crystal	symmetry	functional	remark	result
barite (barium sulphate)	-	HSE06	-	net moment per formula unit 0.00 μB
MnCs2BrCl4	P4/mmm	r2SCAN+U+rVV10	-	total spin moment 0.00 μB per formula unit
NiPt4Co3	I4/mmm	HSE06	doubtful: the run may have ended in a false, metastable or unconverged electronic or spin state	total magnetic moment 9.16 μB/formula unit
ZnPd4Co	P4/mmm	PBEsol	another spin order may be lower	net magnetic moment per formula unit 2.72 μB
NbTi3C2N2	Pmm2	LDA	-	net moment 0.11 μB per formula unit
MnNiSe2O8	P-3m1	PBEsol+U	not the ground state	magnetic moment per formula unit 7.00 μB
Fe2BiSbO8	Immm	LDA	-	total spin moment 0.00 μB per formula unit
USi3	Pm-3m	r²SCAN	-	total magnetic moment 0.00 μB/formula unit
ZrPu3Rb2O12	R-3	r2SCAN+U	-	total spin moment 6.00 μB/formula unit
ThZnSiO	P4/nmm	HSE06	-	magnetic moment 0.00 μB/formula unit
PdLi3Te2	Immm	r²SCAN	-	magnetic moment 0.00 μB per formula unit
BiLaBr6	P-6	r²SCAN	-	net magnetic moment 0.00 μB/formula unit